Simulation summary

formula  space group  functional  result
orthorhombic Be$_{4}$SSe$_{4}$Sn  Imm2, orthorhombic  GGA-PBEsol  unit cell volume 382.8 Å³; number of formula units Z 2; volume per atom 19.14 Å³
orthorhombic CoNi$_{3}$  Imm2, orthorhombic  r²SCAN  unit cell volume 84.56 Å³; number of atoms in the cell 8
K4TlInCl6  C2/m  HSE  unit-cell volume 784.9 Å³; number of atoms in the cell 24
rhombohedral Al$_{16}$Li$_{15}$O$_{32}$  R$\bar{3}$m, rhombohedral  r²SCAN  unit-cell volume (hexagonal axes, 189 atoms) 1538 Å³; volume per atom 8.140 Å³
tetragonal N$_{4}$NbTi$_{2}$Zr  P4mm, tetragonal  MACE-MPA-0 (machine-learned potential)  unit cell volume 85.82 Å³; number of atoms in the cell 8; volume per atom 10.73 Å³
monoclinic Ni$_{2}$PtV$_{2}$  C2/m, monoclinic  r²SCAN  unit cell volume 125.8 Å³; number of formula units Z 2
trigonal CCuPd  P3, trigonal  r²SCAN  volume of the conventional unit cell (72 atoms) 861.1 Å³
Sr11Bi4Sb6  I4/mmm  r2SCAN+rVV10  conventional cell volume 2919 Å³; number of formula units Z 4
monoclinic ordered Sn$_{0.2}$Si$_{0.8}$  C2/m, monoclinic  LDA  cell volume V (20 atoms) 437.1 Å³
orthorhombic sodium nitrite  Imm2, orthorhombic  PET-MAD-S 1.6 (machine-learned potential)  unit cell volume 104.1 Å³; number of formula units Z 2
cubic AlGaSc$_{2}$  Fm$\bar{3}$m, cubic  PET-OMat-S (machine-learned potential)  volume of the unit cell 306.4 Å³; number of formula units Z 4; volume per atom 19.15 Å³
defect stannite zinc indium selenide  -  GGA-PBE  volume of the unit cell 396.3 Å³; number of formula units Z 2
Al4BP5  I-4m2  PET-OMAD-S (machine-learned potential)  unit cell volume (20 atoms) 369.9 Å³; volume per atom 18.50 Å³
hexagonal cadmium chloride hydroxide  P6$_{3}$mc, hexagonal  HSE06+D3  unit cell volume 117.0 Å³; number of atoms in the cell 8
trigonal AlGa$_{4}$N$_{6}$Y  P3m1, trigonal  LAK  unit cell volume (12 atoms) 151.1 Å³
Nd2ZnAl  Fm-3m  r²SCAN  volume of the unit cell (Z = 4) 410.2 Å³